First-principles data

- Ta₂AlB (P6₃/mmc, #194): DFT (r2SCAN) imaginary part of the dielectric constant due to interband transitions at 3 eV 13, imaginary part of the dielectric constant due to interband transitions at 5 eV 11
- BaPtAgBi2 (P4/nmm): r²SCAN+rVV10 imaginary part of the dielectric constant due to interband transitions at 3 eV 13, imaginary part of the dielectric constant due to interband transitions at 5 eV 7.9
- Zr₅PdZn₄ (P4/mmm, #123): DFT (r2SCAN) imaginary part of the dielectric constant due to interband transitions at 0.5 eV 49, imaginary part of the dielectric constant due to interband transitions at 0.75 eV 52, imaginary part of the dielectric constant due to interband transitions at 1 eV 39, imaginary part of the dielectric constant due to interband transitions at 1.25 eV 31, imaginary part of the dielectric constant due to interband transitions at 1.5 eV 26, imaginary part of the dielectric constant due to interband transitions at 2 eV 24
- BaP₅ (P2₁/m, #11): r²SCAN+rVV10 imaginary part of the dielectric constant due to interband transitions at 0.5 eV 6.0, imaginary part of the dielectric constant due to interband transitions at 0.75 eV 5.1, imaginary part of the dielectric constant due to interband transitions at 1 eV 1.6, imaginary part of the dielectric constant due to interband transitions at 1.25 eV 1.1, imaginary part of the dielectric constant due to interband transitions at 1.5 eV 2.9, imaginary part of the dielectric constant due to interband transitions at 2 eV 3.6
- Hf₃Ti₂Sb₃ (P6₃/mcm, #193): DFT (r2SCAN) imaginary part of the dielectric constant due to interband transitions at 0.5 eV 58, imaginary part of the dielectric constant due to interband transitions at 0.75 eV 39, imaginary part of the dielectric constant due to interband transitions at 1 eV 32, imaginary part of the dielectric constant due to interband transitions at 1.25 eV 28, imaginary part of the dielectric constant due to interband transitions at 1.5 eV 22, imaginary part of the dielectric constant due to interband transitions at 2 eV 18
- Mn5Si (P4/mmm): DFT (r2SCAN) imaginary part of the dielectric constant due to interband transitions at 3 eV 15, imaginary part of the dielectric constant due to interband transitions at 5 eV 9.3
- Y₂Zn₂Te (R3̄m, #166): DFT (r2SCAN) imaginary part of the dielectric constant due to interband transitions at 0.5 eV 45, imaginary part of the dielectric constant due to interband transitions at 0.75 eV 35, imaginary part of the dielectric constant due to interband transitions at 1 eV 24, imaginary part of the dielectric constant due to interband transitions at 1.25 eV 20, imaginary part of the dielectric constant due to interband transitions at 1.5 eV 15, imaginary part of the dielectric constant due to interband transitions at 2 eV 6.3
- Y₃Ag₂Zn₄ (C2/m, #12): DFT (r2SCAN) imaginary part of the dielectric constant due to interband transitions at 0.5 eV 85, imaginary part of the dielectric constant due to interband transitions at 0.75 eV 51, imaginary part of the dielectric constant due to interband transitions at 1 eV 28, imaginary part of the dielectric constant due to interband transitions at 1.25 eV 19, imaginary part of the dielectric constant due to interband transitions at 1.5 eV 16, imaginary part of the dielectric constant due to interband transitions at 2 eV 8.6
- Mg₃Ag₅ (P4/mmm, #123): DFT (r2SCAN) imaginary part of the dielectric constant due to interband transitions at 3 eV 5.3, imaginary part of the dielectric constant due to interband transitions at 5 eV 3.0
- MgNiPt₂ (P4/mmm, #123): DFT (r2SCAN) imaginary part of the dielectric constant due to interband transitions at 3 eV 14, imaginary part of the dielectric constant due to interband transitions at 5 eV 6.6
- Sr₂MgCu₃Sb₄ (P4̄m2, #115): DFT (r2SCAN) imaginary part of the dielectric constant due to interband transitions at 3 eV 19, imaginary part of the dielectric constant due to interband transitions at 5 eV 8.3
- La₃SeS₂ (P3̄m1, #164): r²SCAN+rVV10 imaginary part of the dielectric constant due to interband transitions at 0.5 eV 23, imaginary part of the dielectric constant due to interband transitions at 0.75 eV 8.4, imaginary part of the dielectric constant due to interband transitions at 1 eV 4.5, imaginary part of the dielectric constant due to interband transitions at 1.25 eV 2.8, imaginary part of the dielectric constant due to interband transitions at 1.5 eV 2.3, imaginary part of the dielectric constant due to interband transitions at 2 eV 1.8